DFT results

r²SCAN+rVV10 and r²SCAN gives GeAsP (space group C2) (remark: signs depend on the cell's orientation) a d<sub>14</sub> of 1.0 pC/N, a d<sub>16</sub> of 3.1 pC/N, a d<sub>21</sub> of 1.3 pC/N, a d<sub>22</sub> of -1.5 pC/N, a d<sub>23</sub> of 0.1 pC/N and a d<sub>25</sub> of -0.8 pC/N.
PET-OMat-S (machine-learned potential) predicts that ZnSnS<sub>2</sub> (space group C2/m) (remark: without LO-TO splitting) has a highest optical phonon frequency at Γ of 246 cm^-1.
r²SCAN with spin–orbit coupling gives K<sub>2</sub>AuP (space group Cmcm) (remark: The undoped crystal's own electrons and holes change the coefficient by 10 μV/K or more up to 10¹⁹ per cm³ at 900 K, and the second set's often at heavier doping and lower temperature too. Those values hang on the gap, and on giving electrons and holes the same relaxation time. r2SCAN usually makes a gap too narrow. HSE06 gives these bands a gap of 1.41 eV) an undoped Seebeck coefficient at 600 K of -743 μV/K and an undoped Seebeck coefficient at 900 K of -523 μV/K.
r2SCAN gives Gd<sub>2</sub>MnN<sub>3</sub> (space group Immm) a ΔH<sub>f</sub> of -1.4 eV/atom.
r2SCAN gives La<sub>2</sub>YFeSn (space group P4/mmm) a La-5d N(E<sub>F</sub>) per eV per La atom of 0.53, a La-4f N(E<sub>F</sub>) per eV per La atom of 0.12, an Y-4d N(E<sub>F</sub>) per eV per Y atom of 0.34, a Fe-3d N(E<sub>F</sub>) per eV per Fe atom of 0.58, a Sn-5s N(E<sub>F</sub>) per eV per Sn atom of 0.006 and a Sn-5p N(E<sub>F</sub>) per eV per Sn atom of 0.23.
r²SCAN with spin–orbit coupling gives free carriers (electrons) in PbFCl-type praseodymium oxychloride (space group P4/nmm) a 300 K Seebeck coefficient when doped to 1e+18 carriers per cubic centimeter of -411 μV/K, a 300 K Seebeck coefficient when doped to 1e+19 carriers per cubic centimeter of -219 μV/K and a 300 K Seebeck coefficient when doped to 1e+20 carriers per cubic centimeter of -71 μV/K.
r2SCAN predicts that Fe<sub>3</sub>Ni (space group Cmmm) has a cell volume per atom of 11 A^3/atom.
optPBE-vdW predicts that a (11-20)-oriented surface of ordered In<sub>0.75</sub>Al<sub>0.25</sub>As (space group P3m1) (8.4 Å film) has a surface ionization potential (IP) of 5.4 eV.
r²SCAN with spin–orbit coupling gives free carriers (electrons) in Ti<sub>3</sub>SnO<sub>7</sub> (space group P2<sub>1</sub>/m) a 300 K Seebeck coefficient when doped to 1e+18 carriers per cubic centimeter of -689 μV/K, a 300 K Seebeck coefficient when doped to 1e+19 carriers per cubic centimeter of -491 μV/K, a 300 K Seebeck coefficient when doped to 1e+20 carriers per cubic centimeter of -294 μV/K and a 300 K Seebeck coefficient when doped to 1e+21 carriers per cubic centimeter of -116 μV/K.
r2SCAN predicts that MgCdGe<sub>2</sub>P<sub>4</sub> (space group I-4) (remark: without LO-TO splitting) has a highest optical phonon frequency at Γ of 384 cm^-1.
r²SCAN+rVV10 predicts that YPSe2S2 (space group P-1) has a 4d-projected electron count per Y site in the occupied bands of 1.7, a 3p-projected electron count per P site in the occupied bands of 2.9, a 4p-projected electron count per Se site in the occupied bands of 4.4, an occupied Se 4p band centre relative to the VBM of -2.25 eV, a 3p-projected electron count per S site in the occupied bands of 4.5 and an occupied S 3p band centre relative to the VBM of -2.96 eV.
LDA+U predicts that Hf<sub>2</sub>PbSiO<sub>8</sub> (space group Cmm2) has a harmonic mean of the directional hole effective masses of 1.953 mₑ.